Calculated properties

rhombohedral indium trichloride (space group No. 148) by r2SCAN+rVV10 => layer exfoliation energy 10.9 meV/Å², E_exf 48 meV/atom, single-layer ionization energy (IE) 8.54 eV, monolayer electron affinity 3.91 eV
spinel zinc indate (space group No. 227), In_i by HSE06 hybrid DFT (remark: further charges may be stable) => triple donor level (+2/+3) above Ev 2.71 eV, triple donor level (+2/+3) below Ec 0.24 eV, double donor level (+1/+2) above Ev 2.84 eV, double donor level (+1/+2) below Ec 0.11 eV, donor level (0/+1) above Ev 2.92 eV, donor level (0/+1) below Ec 0.03 eV
cubic Rh6IrSc (space group No. 225) by r2SCAN+SOC => V/N 14.2 Å^3/atom
monoclinic Co3(PO4)2·H2O (space group No. 14) by r2SCAN+U shifted to the HSE06 gap => refractive index extrapolated to infinite wavelength 1.67, optical permittivity ε_opt 2.80, index of refraction at 589 nm 1.69, optical anisotropy Δn in the long-wavelength limit 0.026, Δn at 589 nm 0.028, reciprocal dispersive power 50
tetragonal AlPt2Zr2Sb (space group No. 122) by r2SCAN meta-GGA (remark: doubtful) => average electron effective mass 0.90 m_0
triclinic C16H18OS (space group No. 2) by r2SCAN+rVV10 => V/N 8.7 Å^3/atom
tetragonal Mo3V4Ti (space group No. 123) by DFT (PBEsol) => DOS within ~0.2 eV of EF 1.285 states/eV per atom, Hill shear modulus 25.26 GPa, isotropic Young's modulus in the Voigt–Reuss–Hill (VRH) scheme 72.90 GPa, elastic modulus C11 267.7 GPa, elastic modulus C12 221.5 GPa, elastic modulus C13 157.2 GPa
Li4InTaO6 (space group C2) by r2SCAN shifted to the HSE06 gap => refractive index along c* at a wavelength of 589 nm 1.90, index of refraction for b-polarized light (589 nm) 1.96, RI at 589 nm (along a) 1.97